DFT results

[r²SCAN] Ba₂NiAs₂ (Cmcm): unit cell volume (20 atoms) = 526.0 Å³